Calculated properties

Crystal  Space group  Method  Result
Re5In  Cmmm  SevenNet-l3i5 (machine-learned potential)  volume of the conventional unit cell 191.7 Å³; number of atoms in the cell 12; volume per atom 15.98 Å³
orthorhombic cesium lead bromide  -  PBEsol  cell volume V 734.2 Å³; number of atoms in the cell 20
Ta2MoC2  Fddd  r²SCAN  cell volume 996.8 Å³; number of atoms in the cell 80
tetragonal sodium niobate  P4/mbm  PBEsol  volume of the unit cell (Z = 2) 118.6 Å³
Hg2HfZrSi2  P-3m1  PBE  unit cell volume 114.2 Å³; number of atoms in the cell 6
LaZn9Al2  I41/amd  r²SCAN  conventional cell volume 778.1 Å³; number of atoms in the cell 48
Ga2AsSb  P3m1  PET-MAD-S 1.6 (machine-learned potential)  cell volume 103.4 Å³; number of atoms in the cell 4
Hf4InGaN2  P-6m2  HSE06  unit cell volume 128.8 Å³; number of formula units Z 1; volume per atom 16.10 Å³
CuBiBr2I2  P2/m  PBE+D3(BJ)  cell volume V 191.4 Å³; number of formula units Z 1
Sn2PbCdS4  P4/mmm  r²SCAN  unit cell volume (Z = 1) 192.2 Å³; volume per atom 24.03 Å³
NaPoSe2  I41/amd  r²SCAN  unit cell volume 433.6 Å³; number of formula units Z 4; volume per atom 27.10 Å³
GeSiTe3  C2/c  r2SCAN+rVV10  unit-cell volume 1409 Å³; number of formula units Z 8
Hg4SnS4Te  R3m  r2SCAN+rVV10  volume of the unit cell (hexagonal axes) 681.6 Å³; number of atoms in the cell 30
GaScInN3  Imm2  HSE06  cell volume (Z = 2) 133.8 Å³
chalcopyrite silver indium sulfide  -  r2SCAN+D4  cell volume 389.0 Å³; number of formula units Z 4
Sc31As10S30  P-1  r2SCAN+rVV10  volume of the unit cell 1468 Å³; number of formula units Z 1; volume per atom 20.67 Å³